Simulation summary

formula & space group & functional & result \\
\hline
La$_2$Rh$_3$CuAl$_4$ intermetallic & P$\bar{4}$m2, tetragonal & r²SCAN & lanthanum 5d occupation number per atom 2.1; occupied La 5d band centre relative to E$_F$ -2.57 eV; lanthanum 4f occupation number per atom 0.2; occupied La 4f band centre relative to E$_F$ -1.89 eV; rhodium 4d occupation number per atom 8.5; occupied Rh 4d band centre relative to E$_F$ -2.64 eV \\
cesium copper zinc sulfide CsCuZnS$_2$ & Cmme, orthorhombic & r²SCAN+rVV10 & cesium 5p occupation number per atom 6.0; VBM-referenced center of mass of the occupied Cs 5p partial DOS -8.63 eV; copper 3d occupation number per atom 9.7; VBM-referenced center of mass of the occupied Cu 3d partial DOS -1.54 eV; zinc 3d occupation number per atom 10; VBM-referenced center of mass of the occupied Zn 3d partial DOS -6.62 eV \\